DFT results

CaSe(100) deposited on Cu2ZnSiTe4(001) was studied in r²SCAN+rVV10, where its work of separation equals 0.675 J/m2, its closest atomic contact across the interface equals 2.41 Å and its interface dipole Δ equals -0.767 eV. Within r²SCAN+rVV10, hexagonal CdS(0001)A deposited on BaMg2Bi2(0001) is found to have a work of separation of 0.937 J/m2, a closest atomic contact across the interface of 2.59 Å and an interface dipole Δ of 0.703 eV. HoS(100) deposited on body-centered cubic W(110) was studied in r²SCAN+rVV10, where its work of separation equals 2.13 J/m2, its closest atomic contact across the interface equals 2.85 Å and its work function difference (film minus the substrate) equals -2.51 eV. InP(111)B deposited on La2O2S(0001) was studied in r²SCAN+rVV10, where its work of separation equals 0.839 J/m2, its closest atomic contact across the interface equals 2.04 Å and its interface dipole Δ equals 0.590 eV. Within r²SCAN+rVV10, SrZnF4(101) deposited on rhombohedral Al2O3(01-12) is found to have a work of separation of 1.80 J/m2, a closest atomic contact across the interface of 1.81 Å and an interface dipole Δ of -0.51 eV. RuO2(100) deposited on Si3Ge(112) [diamond structure (110)] was studied in r²SCAN+rVV10 (remark: this method failed a lab check: work of separation), where its work of separation equals 2.96 J/m2. Within r²SCAN+rVV10, W(110) on CaWO4(112) (scheelite structure) (remark: the interface didn't stay intact; this method failed a lab check: a work of adhesion's change between two substrates) is found to have a work of separation of 1.36 J/m2, a W_ad (capped at 2γ_metal) of 1.36 J/m2 and a contact angle of 131 degrees. K3P(10-10) deposited on MgAl2Se4(0001) was studied in r²SCAN+rVV10, where its work of separation equals 0.179 J/m2, its closest atomic contact across the interface equals 3.27 Å and its interface dipole Δ equals -1.21 eV. Within r²SCAN+rVV10, TiO(201) deposited on PtSn(10-10), lattice match 2 is found to have a work of separation of 2.15 J/m2, a closest atomic contact across the interface of 2.25 Å and a work function difference (film minus the substrate) of -1.52 eV. Within r²SCAN+rVV10, Pm-3m LuMg(111) on P42/mnm GeO2(101) (remark: this method failed a lab check: work of separation) is found to have a work of separation of 3.94 J/m2. Within r²SCAN+rVV10, hexagonal CuAlO2(10-10) deposited on orthorhombic perovskite BaTiO3(100) is found to have a work of separation of 1.00 J/m2, a closest atomic contact across the interface of 1.89 Å and an interface dipole Δ of 0.50 eV. P-4m2 AlGaAs2(100) [zincblende (110)] on Pca21 HfO2(110) was studied in r²SCAN+rVV10, where its work of separation equals 1.36 J/m2, its closest atomic contact across the interface equals 1.78 Å and its interface dipole Δ equals 2.01 eV. Within r²SCAN+rVV10, PtGeSe(010) deposited on monoclinic Ga2O3(100) is found to have a work of separation of 0.42 J/m2, a closest atomic contact across the interface of 2.86 Å and an interface dipole Δ of -0.41 eV. Within r²SCAN+rVV10, CuGaO2(01-12) deposited on NbFeSb(100) is found to have a work of separation of 1.41 J/m2, a closest atomic contact across the interface of 1.97 Å and an interface dipole Δ of 0.164 eV. Within r²SCAN+rVV10, SnS2(0001) deposited on HfS2(0001) is found to have a work of separation of 0.295 J/m2, a closest atomic contact across the interface of 3.68 Å and an interface dipole Δ of -0.0117 eV. Within r²SCAN+rVV10, Fm-3m ZrO2(110) on Aea2 Si2CN4(100) is found to have a work of separation of 2.10 J/m2, a closest atomic contact across the interface of 1.64 Å and an interface dipole Δ of -2.51 eV. Within r²SCAN+rVV10, InSe(0001) (P63/mmc) deposited on CaZn2P2(0001) is found to have a work of separation of 0.443 J/m2, a closest atomic contact across the interface of 2.75 Å and an interface dipole Δ of -0.558 eV. Within r²SCAN+rVV10, HfSe3(001) deposited on CaGe2O5(10-1) is found to have a work of separation of 0.37 J/m2, a closest atomic contact across the interface of 2.88 Å and an interface dipole Δ of -0.02 eV. Within r²SCAN+rVV10, BL NbS2 (remark: this method failed a lab check: work of separation) is found to have a work of separation of 0.367 J/m2. SnWO4(100) deposited on Zr3GeO8(101) was studied in r²SCAN+rVV10, where its work of separation equals 1.25 J/m2, its closest atomic contact across the interface equals 2.07 Å and its interface dipole Δ equals 1.09 eV. Within r²SCAN+rVV10, I-42d MgGeP2(110) on P-6m2 GaSe(0001) is found to have a work of separation of 0.21 J/m2, a closest atomic contact across the interface of 3.41 Å and an interface dipole Δ of 0.16 eV. Pd4S(001) deposited on VNi3(001) was studied in r²SCAN+rVV10, where its work of separation equals 4.62 J/m2, its closest atomic contact across the interface equals 2.44 Å and its work function difference (film minus the substrate) equals -0.20 eV. the Sb(0001)–NaF(001) (rock salt structure) interface was studied in r²SCAN+rVV10 (remark: this method failed a lab check: a work of adhesion's change between two substrates), where its work of separation equals 0.180 J/m2, its W_ad (capped at 2γ_metal) equals 0.178 J/m2 and its contact angle equals 114 degrees. ScPt(110) deposited on Ta3N5(001) was studied in r²SCAN+rVV10 (remark: this method failed a lab check: work of separation), where its work of separation equals 2.77 J/m2.